Simulation summary

orthorhombic ordered CaMgSn0.5Ge0.5 (space group No. 74) by HSE -> cell volume V 618.8 Å³, number of atoms in the cell 24
tetragonal CoBaN (space group No. 123) by r2SCAN+rVV10 -> conventional cell volume (Z = 1) 58.62 Å³, volume per atom 19.54 Å³